Calculated properties

According to r2SCAN+rVV10, trigonal Tb₂CBrCl [P3m1] has an energy separation between the two highest valence bands of 0.00 eV.
According to r2SCAN+rVV10, orthorhombic Ba₂ZnBiSb [Cmc2₁] has an energy separation between the two highest valence bands of 0.08 eV.
At the r2SCAN level, LiBaPO4 [P63] shows an energy separation between the two highest valence bands of 0.00 eV.
According to r2SCAN, trigonal Na₂Hf(PO₄)₂ [P3̄] has an energy separation between the two highest valence bands of 0.00 eV.
At the r2SCAN+rVV10 level, tetragonal Hg₂SiTe₄ [I4̄] shows an energy separation between the two highest valence bands of 0.00 eV.
According to r2SCAN+rVV10, Ag2HgSiTe2Se2 [Fmm2] has an energy separation between the two highest valence bands of 0.57 eV.
At the r2SCAN+rVV10 level, KAgLaCl5 [C2/c] shows an energy separation between the two highest valence bands of 0.00 eV.
At the r2SCAN+rVV10 level, orthorhombic Cs₄V₂O₃S₄ [Pnma] shows an energy separation between the two highest valence bands of 0.00 eV.
According to r2SCAN+rVV10, Rb3TbEr2S6 [C2/m] has an energy separation between the two highest valence bands of 0.00 eV.
At the r2SCAN+rVV10 level, monoclinic Tl₂PbHfS₄ [C2/c] shows an energy separation between the two highest valence bands of 0.70 eV.
At the r2SCAN level, Ca6N2Se3 [R-3c] shows an energy separation between the two highest valence bands of 0.44 eV.
At the r2SCAN level, cubic Rb₂LiInF₆ [Fm3̄m] shows an energy separation between the two highest valence bands of 0.00 eV.
At the r2SCAN level, SrGa2TiO6 [C2/c] shows an energy separation between the two highest valence bands of 0.00 eV.
According to r2SCAN+rVV10, triclinic C₂₂H₁₅Cl₂O₆P [P1] has an energy separation between the two highest valence bands of 0.02 eV.
According to r2SCAN, trigonal MgZnMo₂N₄ [P3̄m1] has an energy separation between the two highest valence bands of 0.85 eV.
According to r2SCAN+rVV10, triclinic CuGaI₂Br₂ [P1] has an energy separation between the two highest valence bands of 0.01 eV.
According to r2SCAN+rVV10, CaBi2Se4 [Cmcm] has an energy separation between the two highest valence bands of 0.04 eV.
At the r2SCAN+rVV10 level, rhombohedral CsZn₂ScBr₈ [R3̄] shows an energy separation between the two highest valence bands of 0.00 eV.
At the r2SCAN level, MgHgP2O7 [P-1] shows an energy separation between the two highest valence bands of 0.14 eV.
At the r2SCAN level, tetragonal Y₂MoO₆ [I4₁/acd] shows an energy separation between the two highest valence bands of 0.00 eV.
At the r2SCAN+rVV10 level, C12H13ClN2O4 [P21] shows an energy separation between the two highest valence bands of 0.00 eV.